| crystal | space group | system | functional | remark | γ$_{surf}$ [J m⁻²] |
|---|---|---|---|---|---|
| imiterite (Ag2HgS2) | P21/c | (010) surface, 11.8 Å film | HSE06 | - | 0.39 |
| Fe5Zn4CsS12 | P1, no. 1 | (0 1 0)-oriented surface | r²SCAN | may be polar | 0.47 |
| Mg$_2$Au$_3$Al | Cmmm | (0 1 0) facet, terminated by Mg over Au | r²SCAN | - | 0.83 |
| NaReO4 | I41/a | (001) surface | r²SCAN | - | 0.25 |
| TlAg7Ga8O16 | P1 | (111) surface | r²SCAN | may be polar | 0.92 |
| Y$_2$PdCuAl$_4$ | Amm2 | (0 1 0) facet, 8.5-Å-thick slab | AM05 | doubtful: it includes the strain energy of another functional's geometry | 1.69 |
| ordered Cd$_{0.75}$Zn$_{0.25}$S$_{0.25}$Te$_{0.75}$ | R3m | (11$\bar{2}$0) facet, 11.0-Å-thick slab | HSE06 | - | 0.22 |
| Sc3IrSi3 | Pnma | (201) surface | r²SCAN | - | 1.68 |